Computed values

| formula | symmetry | system | method | remark | result | experiment |
|---|---|---|---|---|---|---|
| Ca$_2$SrTi$_2$O$_7$ | I4/mmm | at the lattice parameters of Ca$_2$SrHf$_2$O$_7$ | HSE06+BSE | - | binding energy of the lowest zero-momentum exciton 0.473 eV; energy of the first bright exciton 3.013 eV; n$_{BSE}$(589 nm) 2.341 | - |
| CaAs$_2$O$_6$ | P-31m | - | G0W0+BSE | - | binding energy of the lowest zero-momentum exciton 1.043 eV; energy of the first bright exciton 6.008 eV; n$_{BSE}$(589 nm) 1.816 | refractive index = 1.635 (at 589 nm, greatest principal value) |
| SbN$_9$ | R-3 | at p = 0.5 GPa | G0W0+BSE | - | binding energy of the lowest zero-momentum exciton 1.296 eV; reflectance R at λ = 589 nm 10.42 %; real part of the complex refractive index at 589 nm 1.953 | - |
| YbOCl | C2/m | - | HSE06+BSE | - | binding energy of the lowest zero-momentum exciton 0.944 eV; n$_{BSE}$(589 nm) 2.015 | - |
| CaMoO$_4$ | Cmcm | - | G0W0+BSE | - | binding energy of the lowest zero-momentum exciton 1.851 eV; energy of the first bright exciton 4.775 eV; n$_{BSE}$(589 nm) 1.904 | CaMoO4 (powellite, tetragonal, I41/a): refractive index = 1.974 (at 589 nm) |
| double perovskite MgLa$_2$GeO$_6$ | - | - | G0W0+BSE | doubtful | binding energy of the lowest zero-momentum exciton 0.586 eV; energy of the first bright exciton 6.295 eV; n$_{BSE}$(589 nm) 2.075 | - |
| Ba$_2$AlNbO$_6$ | Fm-3m | - | HSE06+BSE | - | binding energy of the lowest zero-momentum exciton 0.785 eV; n$_{BSE}$(589 nm) 2.264 | - |
| α-quartz SiO2 | P3221 | +2.25% shear strain between [1-100] and [0001] | HSE06+BSE | - | binding energy of the lowest zero-momentum exciton 1.230 eV; n$_{BSE}$(589 nm) 1.599 | unstrained SiO2 (quartz, P3121): refractive index = 1.54 (natural); unstrained SiO2 (α-quartz, P3121): exciton binding energy = 0.6 eV (single crystal, approximate, absorption edge minus first exciton peak) |